HSE06 predicts that Rb2ThUN4 (P2/m) has a computed least direct gap of 2.52 eV, a computed band gap with spin-orbit coupling of 1.98 eV and a computed least direct gap with spin-orbit coupling of 2.32 eV.
HSE06 predicts that Ba3SiO5 (I4/mcm) has a computed least direct gap of 5.04 eV.